DFT results

AgZrO(PO₄) in C2/c | DFT (r2SCAN) | Fröhlich polaron constant α of conduction electrons 2.84 | polaron binding energy E_pol (electron) 166 meV | polaron mass for electrons 1.0 mₑ | effective longitudinal optical phonon frequency 56 meV
SiHBr₃ in P6₃, under 2 GPa pressure | PET-OMAD-S+D3(BJ) (machine-learned potential) | mean atomic volume 23.2 A^3/atom
NbNi₆Sb in Pmm2 | DFT (r2SCAN) | DOS(E_F) 0.68 per eV per atom
I41/amd Mg2NF(001) on Pnnm RuP2(101) | r²SCAN+rVV10 | interface separation energy 1.50 J m-2 | minimum distance across the interface d_min 1.91 Å | dipole potential step across the interface -2.66 eV
BaAl₂Si₂ in Pnma | HSE06+SOC | σ_cc/τ at zero doping and T = 300 K 4.0 ×10¹⁸ per Ω m s | σ_cc/τ at zero doping and T = 600 K 5.9 ×10¹⁸ per Ω m s | σ_cc/τ at zero doping and T = 900 K 8.3 ×10¹⁸ per Ω m s
WTeCl₉ in P1̄ | r²SCAN+U+rVV10 shifted to the HSE06 gap | computed absorption onset relative to the band gap 0.23 eV | E_onset (direct absorption, α = 10/μm) 2.79 eV | direct absorption coefficient at 589 nm 0.00 per μm | ideal solar cell efficiency η (thickness L = 0.5 μm, direct absorption) 17.0 %
NaBa₂IO₆ in Fm3̄m | DFT (r2SCAN) | net spin moment 0.00 μB/atom
YPt₂B (101̄1) surface in P6₂22 | DFT (r2SCAN) | electron work function 3.11 eV